When YNi3Ga2 (Cmmm) is calculated with PBEsol+DMFT, the γ is 14.988 mJ/(mol K²).
We ran PBEsol+DMFT on the InPd$_2$ (001) surface (Pnma) (8.2 Å slab) and found that its γ is 2.019 mJ/(mol K²).
We ran r2SCAN on Ga$_4$HfSc (Immm) and found that its E$_{hull}$ is 66 meV per atom, its atomisation energy per atom is 4.12 eV/atom, its total DOS at the Fermi energy is 0.27 per eV per atom, its band-structure Sommerfeld coefficient γ$_{band}$ is 3.84 mJ/(mol K²), its D$_{calc}$ is 8.10 g/cc and its formation energy per atom including spin-orbit coupling is -0.496 eV/atom.
We ran r2SCAN+U on FeO$_6$PdSr$_2$ (R$\bar{3}$) and found that its S$_{vib}$(50 K) is 16 J/(mol K), its S$_{vib}$(100 K) is 63 J/(mol K), its S$_{vib}$(200 K) is 159 J/(mol K), its S$_{vib}$(298 K) is 236 J/(mol K), its S$_{vib}$(600 K) is 394 J/(mol K) and its S$_{vib}$(1000 K) is 517 J/(mol K).
When CaTi2O4-type magnesium aluminium oxide (MgAl2O4) is calculated with r2SCAN, the Cv (T = 50 K) is 4.2 J/(mol K), the Cv (T = 100 K) is 25.2 J/(mol K), the Cv (T = 200 K) is 80.5 J/(mol K), the Cv (T = 298 K) is 116.9 J/(mol K), the Cv (T = 600 K) is 156.1 J/(mol K) and the Cv (T = 1000 K) is 167.3 J/(mol K). When MgAl2O4 (spinel, Fd-3m) is measured, the heat capacity is 114.3 J/(mol K) (296.31 K).
We ran r2SCAN, harmonic on scandium digermanide (ScGe2) (Cmcm) and found that its upper edge divided by lower edge of the lowest-frequency gap in the r2SCAN phonon spectrum (set to 1 without a gap) is 1, its zero-point energy (r2SCAN) is 30.7 meV per atom and its S$_{vib}$(298 K, r2SCAN) is 99.3 J/(mol K).
When HfSc$_2$Si$_2$ (P4/mbm) is calculated with r2SCAN, the E$_{hull}$ is 98 meV per atom, the atomisation energy per atom is 5.48 eV/atom, the total DOS at the Fermi energy is 0.87 per eV per atom, the band-structure Sommerfeld coefficient γ$_{band}$ is 10.25 mJ/(mol K²), the D$_{calc}$ is 5.70 g/cc and the formation energy per atom including spin-orbit coupling is -0.731 eV/atom.
We ran r2SCAN on Au$_2$GeMgSr (Imm2) and found that its E$_{hull}$ is 87 meV per atom, its atomisation energy per atom is 3.45 eV/atom, its total DOS at the Fermi energy is 0.45 per eV per atom, its band-structure Sommerfeld coefficient γ$_{band}$ is 5.25 mJ/(mol K²), its D$_{calc}$ is 8.66 g/cc and its formation energy per atom including spin-orbit coupling is -0.619 eV/atom.
When titanium(II) selenide (TiSe) (P$\bar{6}$m2) is calculated with PET-OMAD-S (machine-learned potential), the lowest zone-centre optic mode frequency (negative when imaginary) is 277.0 1/cm, the α$_V$/3 (300 K) is 10.22 ppm/°C, the CTE perpendicular to c at room temperature is 11.68 ppm/°C, the linear thermal expansion coefficient parallel to the c axis at room temperature is 7.326 ppm/°C, the average Grüneisen parameter at room temperature is 1.579 and the constant-pressure heat capacity at room temperature is 46.08 J/(mol K).
We ran PBEsol+DMFT on Ni$_8$Sn (I4/mmm) (+3% biaxial strain parallel to (001), zero out-of-plane strain) and found that its γ is 97.74 mJ/(mol K²).
We ran r2SCAN on glassy W$_{68}$Y$_{20}$Al$_{12}$ (remark: a learned potential made the glass; the alloy has partly unmixed) and found that its vibrational contribution to the entropy at room temperature is 4.51 k_B per atom and its ZPVE is 27.4 meV per atom.
We ran r2SCAN on CSi$_7$ (P$\bar{4}$3m) and found that its equilibrium volume at room temperature is 17.41 Å³ per atom, its density at room temperature is 2.49 g/cc, its bulk modulus without zero-point or thermal effects is 113 GPa, its volumetric elastic modulus at 0 K is 111 GPa, its volumetric elastic modulus at room temperature is 110 GPa and its isobaric heat capacity at room temperature is 152.0 J/(mol K).
We ran r2SCAN on N$_2$OZr$_2$ (I4/mmm) and found that its lowest zone-centre optic mode frequency (negative when imaginary) is 168.3 1/cm, its average Grüneisen parameter at room temperature is 0.199, its constant-pressure heat capacity at room temperature is 93.00 J/(mol K) and its standard entropy at 298.15 K is 93.40 J/(mol K).
When ZrTiVS6 (Cm) is calculated with PBEsol+DMFT, the γ is 30.897 mJ/(mol K²).
When Ba$_5$Ga$_2$In (I4/mcm) is calculated with r2SCAN, the E$_{hull}$ is 16 meV per atom, the atomisation energy per atom is 2.69 eV/atom, the total DOS at the Fermi energy is 1.00 per eV per atom, the band-structure Sommerfeld coefficient γ$_{band}$ is 18.96 mJ/(mol K²) and the D$_{calc}$ is 4.59 g/cc.
When Ti$_4$V (P$\bar{1}$) is calculated with r2SCAN, the E$_{hull}$ is 76 meV per atom, the atomisation energy per atom is 4.61 eV/atom, the total DOS at the Fermi energy is 1.07 per eV per atom, the band-structure Sommerfeld coefficient γ$_{band}$ is 12.65 mJ/(mol K²) and the D$_{calc}$ is 4.80 g/cc. Experiment gives V0.2Ti0.8 (alloy, bcc, Im-3m) a Sommerfeld coefficient of 6.9 mJ/(mol K²) (normal state).